First-principles data

With r²SCAN, we obtain for a-Al2O3-SiO2-Y2O3 (24.6 mol% SiO2 and 11.4 mol% Y2O3, balance Al2O3) (remark: a learned potential made the glass) a total dielectric constant (electronic + ionic) of 8.831.
Calculations on amorphous SiO2/Ta2O5-doped HfO2 (15.2 mol% SiO2 and 8.7 mol% Ta2O5) with r²SCAN (remark: a learned potential made the glass) yield a total dielectric constant (electronic + ionic) of 15.169.
With r²SCAN, we obtain for Sn0.63Zn0.37Ox glass (remark: a learned potential made the glass) a total dielectric constant (electronic + ionic) of 14.516.
With r²SCAN, we obtain for a-Te40Si36Ge24 (remark: a learned potential made the glass) a total dielectric constant (electronic + ionic) of 16.725.
With r²SCAN, we obtain for amorphous Si61Al27B12 oxynitride with 14% N (remark: a learned potential made the glass) a total dielectric constant (electronic + ionic) of 4.962.
Calculations on a-Al2O3-ZrO2-Ta2O5 (23 mol% ZrO2 and 4.4 mol% Ta2O5, balance Al2O3) with r²SCAN (remark: a learned potential made the glass) yield a total dielectric constant (electronic + ionic) of 11.1.
Calculations on a-S55Ge34Te11 with r²SCAN (remark: a learned potential made the glass) yield a total dielectric constant (electronic + ionic) of 8.659.
With r²SCAN, we obtain for a-TiO2-Ga2O3-SiO2 (20 mol% SiO2 and 17.6 mol% Ga2O3, balance TiO2) (remark: a learned potential made the glass) a total dielectric constant (electronic + ionic) of 16.470.
Calculations on a-In0.76Sn0.24O1.62 with r²SCAN (remark: a learned potential made the glass) yield a total dielectric constant (electronic + ionic) of 15.973.
Calculations on a-SiO2-B2O3-La2O3 (14.6 mol% B2O3 and 12.7 mol% La2O3, balance SiO2) with r²SCAN (remark: a learned potential made the glass) yield a total dielectric constant (electronic + ionic) of 7.156.
Calculations on a-Ta2O5-SiO2-TeO2 (43.9 mol% Ta2O5 and 11.5 mol% SiO2, balance TeO2) with r²SCAN (remark: a learned potential made the glass) yield a total dielectric constant (electronic + ionic) of 16.898.
Calculations on a-Se45As35S20 with r²SCAN (remark: a learned potential made the glass) yield a total dielectric constant (electronic + ionic) of 10.819.
Calculations on amorphous ZrO2/Al2O3-doped HfO2 (10.4 mol% ZrO2 and 4.2 mol% Al2O3) with r²SCAN (remark: a learned potential made the glass) yield a total dielectric constant (electronic + ionic) of 19.180.
Calculations on a-Zr0.47Hf0.29Si0.24O1.74N0.17 with r²SCAN (remark: a learned potential made the glass) yield a total dielectric constant (electronic + ionic) of 17.064.
Calculations on amorphous In60Sn40 oxide with r²SCAN (remark: a learned potential made the glass) yield a total dielectric constant (electronic + ionic) of 16.100.
Calculations on a-SiO2-BaO-B2O3-La2O3 (34.3 mol% BaO, 10.3 mol% B2O3 and 4 mol% La2O3, balance SiO2) with r²SCAN (remark: a learned potential made the glass) yield a total dielectric constant (electronic + ionic) of 8.726.